DFT results

Q: What does HSE06 + spin-orbit coupling give for holes in lanthanum bismuth oxide LaBiO3 (Pnma)?
A: The maximum power factor divided by relaxation time at room temperature is 4.8 ×10¹⁰ W/(m K² s), the maximum power factor divided by relaxation time at 600 K is 13 ×10¹⁰ W/(m K² s) and the maximum power factor divided by relaxation time at 900 K is 21 ×10¹⁰ W/(m K² s).

Task: estimate the HSE06 + spin-orbit coupling result for holes in CsHSeO4 (P21/c) (remark: The holes are so heavy that they may hop rather than move in bands, which the calculation assumes).
Answer: maximum power factor divided by relaxation time at room temperature 3.6 ×10¹⁰ W/(m K² s), maximum power factor divided by relaxation time at 600 K 3.5 ×10¹⁰ W/(m K² s) and maximum power factor divided by relaxation time at 900 K 3.0 ×10¹⁰ W/(m K² s)

Task: estimate the HSE06 + spin-orbit coupling result for n-type conduction in BaSeS2 (P-421m).
Answer: maximum power factor divided by relaxation time at room temperature 7.6 ×10¹⁰ W/(m K² s), maximum power factor divided by relaxation time at 600 K 23 ×10¹⁰ W/(m K² s) and maximum power factor divided by relaxation time at 900 K 40 ×10¹⁰ W/(m K² s)

Q: What does r2SCAN + spin-orbit coupling give for holes in BiTe2 (C2/m) (remark: The undoped crystal's own electrons and holes change the coefficient by 10 μV/K or more up to 10¹⁹ per cm³ at 300 K, up to 10¹⁹ at 600 K and up to 10²⁰ at 900 K, and the second set's often at heavier doping and lower temperature too. Those values hang on the gap, and on giving electrons and holes the same relaxation time. r2SCAN usually makes a gap too narrow. HSE06 gives these bands a gap of 0.15 eV)?
A: The peak relaxation-time-normalized power factor at room temperature with S at least 100 μV K⁻¹ in absolute value is 7.8 ×10¹⁰ W/(m K² s).

Q: What does HSE06 + spin-orbit coupling give for n-type conduction in cadmium zinc selenide CdZnSe2 (Pmn21)?
A: The maximum power factor divided by relaxation time at room temperature is 1.4 ×10¹⁰ W/(m K² s), the maximum power factor divided by relaxation time at 600 K is 3.9 ×10¹⁰ W/(m K² s) and the maximum power factor divided by relaxation time at 900 K is 7.0 ×10¹⁰ W/(m K² s).

Q: What does r2SCAN + spin-orbit coupling give for holes in magnesium cadmium oxide MgCd2O3 (Cmc21) (remark: The undoped crystal's own electrons and holes change the coefficient by 10 μV/K or more up to 10¹⁸ per cm³ at 900 K, and the second set's often at heavier doping and lower temperature too. Those values hang on the gap, and on giving electrons and holes the same relaxation time. r2SCAN usually makes a gap too narrow. HSE06 gives these bands a gap of 2.27 eV)?
A: The maximum power factor divided by relaxation time at room temperature is 14 ×10¹⁰ W/(m K² s), the maximum power factor divided by relaxation time at 600 K is 30 ×10¹⁰ W/(m K² s) and the maximum power factor divided by relaxation time at 900 K is 37 ×10¹⁰ W/(m K² s).

Q: What does HSE06 + spin-orbit coupling give for holes in half-Heusler TiIrSb (F-43m)?
A: The maximum power factor divided by relaxation time at room temperature is 11 ×10¹⁰ W/(m K² s), the maximum power factor divided by relaxation time at 600 K is 40 ×10¹⁰ W/(m K² s) and the maximum power factor divided by relaxation time at 900 K is 78 ×10¹⁰ W/(m K² s).

Q: What does r2SCAN + spin-orbit coupling give for n-type conduction in Ge3SiO8 (P3221)?
A: The maximum power factor divided by relaxation time at room temperature is 2.8 ×10¹⁰ W/(m K² s), the maximum power factor divided by relaxation time at 600 K is 7.7 ×10¹⁰ W/(m K² s) and the maximum power factor divided by relaxation time at 900 K is 14 ×10¹⁰ W/(m K² s).

Q: What does r2SCAN + spin-orbit coupling give for electrons in delafossite AgInO2 (R-3m) (remark: The undoped crystal's own electrons and holes change the coefficient by 10 μV/K or more up to 10¹⁹ per cm³ at 900 K, and the second set's often at heavier doping and lower temperature too. Those values hang on the gap, and on giving electrons and holes the same relaxation time. r2SCAN usually makes a gap too narrow. HSE06 gives these bands a gap of 1.61 eV)?
A: The maximum power factor divided by relaxation time at room temperature is 2.4 ×10¹⁰ W/(m K² s), the maximum power factor divided by relaxation time at 600 K is 6.6 ×10¹⁰ W/(m K² s) and the maximum power factor divided by relaxation time at 900 K is 12 ×10¹⁰ W/(m K² s).

Q: What does r2SCAN + spin-orbit coupling give for n-type conduction in GeAsP (P21) (remark: The undoped crystal's own electrons and holes change the coefficient by 10 μV/K or more up to 10¹⁸ per cm³ at 900 K, and the second set's often at heavier doping and lower temperature too. Those values hang on the gap, and on giving electrons and holes the same relaxation time. r2SCAN usually makes a gap too narrow. HSE06 gives these bands a gap of 1.42 eV)?
A: The peak relaxation-time-normalized power factor at 600 K with S at least 100 μV K⁻¹ in absolute value is 26 ×10¹⁰ W/(m K² s) and the peak relaxation-time-normalized power factor at 900 K with S at least 100 μV K⁻¹ in absolute value is 59 ×10¹⁰ W/(m K² s).

Task: estimate the HSE06 + spin-orbit coupling result for holes in ilmenite-type MgGeO3 (R-3).
Answer: maximum power factor divided by relaxation time at room temperature 28 ×10¹⁰ W/(m K² s), maximum power factor divided by relaxation time at 600 K 43 ×10¹⁰ W/(m K² s) and maximum power factor divided by relaxation time at 900 K 44 ×10¹⁰ W/(m K² s)

Task: estimate the HSE06 + spin-orbit coupling result for electrons in Cu2ZnSiSe4 (I-4).
Answer: maximum power factor divided by relaxation time at room temperature 3.4 ×10¹⁰ W/(m K² s), maximum power factor divided by relaxation time at 600 K 12 ×10¹⁰ W/(m K² s) and maximum power factor divided by relaxation time at 900 K 24 ×10¹⁰ W/(m K² s)

Task: estimate the HSE06 + spin-orbit coupling result for n-type conduction in barium strontium indium arsenide Ba2SrIn2As4 (C2/m).
Answer: maximum power factor divided by relaxation time at room temperature 9.6 ×10¹⁰ W/(m K² s), maximum power factor divided by relaxation time at 600 K 25 ×10¹⁰ W/(m K² s) and maximum power factor divided by relaxation time at 900 K 37 ×10¹⁰ W/(m K² s)

Task: estimate the r2SCAN + spin-orbit coupling result for n-type conduction in Mg4Se3S (Pm-3m).
Answer: maximum power factor divided by relaxation time at room temperature 5.1 ×10¹⁰ W/(m K² s), maximum power factor divided by relaxation time at 600 K 17 ×10¹⁰ W/(m K² s) and maximum power factor divided by relaxation time at 900 K 33 ×10¹⁰ W/(m K² s)

Q: What does r2SCAN + spin-orbit coupling give for holes in intermetallic Li4Ba3Sn8 (C2/m) (remark: The undoped crystal's own electrons and holes change the coefficient by 10 μV/K or more up to 10²⁰ per cm³ at 300 K, up to 10²¹ at 600 K and up to 10²¹ at 900 K, and the second set's often at heavier doping and lower temperature too. Those values, of which some even have their sign reversed, hang on the overlap, and on giving electrons and holes the same relaxation time. r2SCAN can close a real gap. HSE06 gives these bands no gap)?
A: The maximum power factor divided by relaxation time at room temperature is 4.7 ×10¹⁰ W/(m K² s), the maximum power factor divided by relaxation time at 600 K is 7.1 ×10¹⁰ W/(m K² s) and the maximum power factor divided by relaxation time at 900 K is 4.0 ×10¹⁰ W/(m K² s).

Q: What does r2SCAN + spin-orbit coupling give for holes in magnesium molybdenum oxide MgMo2O7 (P21) (remark: The holes are so heavy that they may hop rather than move in bands, which the calculation assumes)?
A: The maximum power factor divided by relaxation time at room temperature is 3.0 ×10¹⁰ W/(m K² s), the maximum power factor divided by relaxation time at 600 K is 2.4 ×10¹⁰ W/(m K² s) and the maximum power factor divided by relaxation time at 900 K is 2.3 ×10¹⁰ W/(m K² s).